Computed values

LuCo2Ge2 (I4/mmm), +3% uniaxial strain along [001] by MACE-MPA-0 (machine-learned potential) => lowest Γ-point phonon frequency excluding acoustic modes (imaginary reported as negative) 31.63 cm⁻¹
AgCo$_{4}$Sn (#216) by MACE-MPA-0 (machine-learned potential) => lowest Γ-point phonon frequency excluding acoustic modes (imaginary reported as negative) 83.84 cm⁻¹
Al$_{4}$NPAs$_{2}$ (#111), -1% biaxial strain in the (001) plane by PBEsol => lowest Γ-point phonon frequency excluding acoustic modes (imaginary reported as negative) 98.74 cm⁻¹
MnIr$_{2}$ (#65) by HSE06 => lowest Γ-point phonon frequency excluding acoustic modes (imaginary reported as negative) 98.14 cm⁻¹
CaMnF$_{6}$ (#148), +0.5% biaxial strain in the (0001) plane by r2SCAN (remark: doubtful: it relaxed to a cell whose proportions differ from the given one's by over 8%) => lowest Γ-point phonon frequency excluding acoustic modes (imaginary reported as negative) 104.1 cm⁻¹
Hf2TaMo3 (P4mm) by PET-OMat-S (machine-learned potential) => lowest Γ-point phonon frequency excluding acoustic modes (imaginary reported as negative) 51.01 cm⁻¹
Ga$_{5}$PBi$_{3}$Sb (#44) by PBEsol => lowest Γ-point phonon frequency excluding acoustic modes (imaginary reported as negative) 27.60 cm⁻¹
In2AlP2As (Cm) by PET-OMat-S (machine-learned potential) => lowest Γ-point phonon frequency excluding acoustic modes (imaginary reported as negative) 60.67 cm⁻¹, lattice thermal conductivity at 300 K, averaged over x, y and z 18.00 W m-1 K-1, directionally averaged lattice thermal conductivity at 300 K without isotope scattering 18.04 W m-1 K-1
CaZrF$_{6}$ (#12), on the lattice of CaTiF6 by r2SCAN => lowest Γ-point phonon frequency excluding acoustic modes (imaginary reported as negative) -54.36 cm⁻¹, average high-frequency dielectric constant 1.992, static refractive index n(0) averaged over directions 1.411
V$_{2}$TiMoSi$_{4}$ (#6) by PBEsol => lowest Γ-point phonon frequency excluding acoustic modes (imaginary reported as negative) 178.7 cm⁻¹
Cs$_{2}$Rb$_{2}$OAt$_{2}$ (#139) by SG4 => lowest Γ-point phonon frequency excluding acoustic modes (imaginary reported as negative) 27.41 cm⁻¹
full-Heusler MnCo$_{2}$Sn, -1.5% biaxial strain in the (001) plane by r2SCAN => lowest Γ-point phonon frequency excluding acoustic modes (imaginary reported as negative) 203.2 cm⁻¹
Sr2SiF8 (C2/m), +3% uniaxial strain along [001] by HSE06 => lowest Γ-point phonon frequency excluding acoustic modes (imaginary reported as negative) 79.39 cm⁻¹
Cs2AuAs (Cmcm) by PET-MAD-S 1.6 (machine-learned potential) => lowest Γ-point phonon frequency excluding acoustic modes (imaginary reported as negative) 34.21 cm⁻¹
K$_{2}$PdCu$_{2}$Cl$_{8}$ (#12) by PET-OMat-S (machine-learned potential) => lowest Γ-point phonon frequency excluding acoustic modes (imaginary reported as negative) -79.33 cm⁻¹
CrAu$_{2}$Pd (#123) by r2SCAN => lowest Γ-point phonon frequency excluding acoustic modes (imaginary reported as negative) 93.84 cm⁻¹
SnC (P3m1) by PBEsol => lowest Γ-point phonon frequency excluding acoustic modes (imaginary reported as negative) 36.64 cm⁻¹
MoSi2-type Au$_{2}$Al, +1% biaxial strain in the (110) plane by PBEsol => lowest Γ-point phonon frequency excluding acoustic modes (imaginary reported as negative) 80.75 cm⁻¹
Fe$_{7}$Au$_{9}$ (#139) by EAM (force field) (remark: not the ground state; doubtful: it relaxed to a cell whose proportions differ from the given one's by over 8%) => lowest Γ-point phonon frequency excluding acoustic modes (imaginary reported as negative) 45.51 cm⁻¹
Ba$_{2}$NiCuAs$_{2}$ (#187) by PBEsol => lowest Γ-point phonon frequency excluding acoustic modes (imaginary reported as negative) 67.74 cm⁻¹
ScTaB$_{2}$ (#38) by PBEsol => lowest Γ-point phonon frequency excluding acoustic modes (imaginary reported as negative) 251.5 cm⁻¹, electron-phonon mass enhancement parameter λ 0.351, conduction-electron mean free path at 300 K 5.989 nm
CsKAg$_{2}$ZrS$_{4}$ (#3), +2.4% biaxial strain in the (010) plane, other dimensions held by r2SCAN => lowest Γ-point phonon frequency excluding acoustic modes (imaginary reported as negative) 15.78 cm⁻¹, average high-frequency dielectric constant 4.136, static refractive index n(0) averaged over directions 2.034
stannite Ag$_{2}$ZnSiS$_{4}$ by PET-OMAD-S (machine-learned potential) => lowest Γ-point phonon frequency excluding acoustic modes (imaginary reported as negative) 47.68 cm⁻¹
GaAl$_{3}$N$_{4}$ (#166), +0.75% uniaxial strain along [1-100] by r2SCAN => lowest Γ-point phonon frequency excluding acoustic modes (imaginary reported as negative) 155.3 cm⁻¹, lattice thermal conductivity at 300 K, averaged over x, y and z 19.80 W m-1 K-1, phonon thermal conductivity perpendicular to the c-axis at 300 K 23.48 W m-1 K-1, c-axis lattice thermal conductivity at 300 K 12.43 W m-1 K-1, directionally averaged lattice thermal conductivity at 300 K without isotope scattering 19.93 W m-1 K-1
TaNb$_{3}$Au$_{2}$ (#38), on the lattice of TaMo3Au2 by PBEsol => lowest Γ-point phonon frequency excluding acoustic modes (imaginary reported as negative) 53.24 cm⁻¹
MgLu2SiO6 (R-3) by r2SCAN => lowest Γ-point phonon frequency excluding acoustic modes (imaginary reported as negative) 89.49 cm⁻¹
spinel Ni$_{2}$GeO$_{4}$, -1% biaxial strain in the (001) plane by HSE06 => lowest Γ-point phonon frequency excluding acoustic modes (imaginary reported as negative) 166.0 cm⁻¹
Cu3Au-type VIr$_{3}$ by HISS => lowest Γ-point phonon frequency excluding acoustic modes (imaginary reported as negative) 130.0 cm⁻¹
NiAl$_{4}$Ga (#123) by LDA => lowest Γ-point phonon frequency excluding acoustic modes (imaginary reported as negative) 148.0 cm⁻¹
GaAl4BAs6 (Cm) by r2SCAN => lowest Γ-point phonon frequency excluding acoustic modes (imaginary reported as negative) 65.77 cm⁻¹
LuLaN$_{2}$ (#166) by PBEsol => lowest Γ-point phonon frequency excluding acoustic modes (imaginary reported as negative) -65.76 cm⁻¹
Co$_{3}$Pt$_{2}$Ni$_{3}$ (#166) by EAM (force field) => lowest Γ-point phonon frequency excluding acoustic modes (imaginary reported as negative) 79.55 cm⁻¹